Calculated properties

Calculations on free holes in beryllium oxide in P42/mnm with r2SCAN with spin–orbit coupling yield a maximum S²σ/τ at 300 K of 17 ×10¹⁰ W/(m K² s), a maximum S²σ/τ at 600 K of 45 ×10¹⁰ W/(m K² s) and a maximum S²σ/τ at 900 K of 72 ×10¹⁰ W/(m K² s).
Calculations on Ba2Gd2Co4O11 in P2/m with r2SCAN+U yield a volume of 12.2 Å^3/atom.
With DFT (r2SCAN), we obtain for a neutral Ni vacancy (site 3 of 3) in PtNi6AgAl8 in Cmmm (32-atom cell) a DOS within ~0.4 eV of EF of 0.360 states/eV per atom.
With rVV10, we obtain for a neutral tellurium-on-vanadium antisite (Te_V) (next to 3 Se and 3 Te) in Hf3V2Se9Te in P3m1 (45-atom cell) (remark: doubtful) a DOS within ~0.4 eV of EF of 0.401 states/eV per atom, a degree of spin polarisation around EF of 61.53 % and a net magnetic moment of the simulation cell (spin only) of 5.489 μ_B.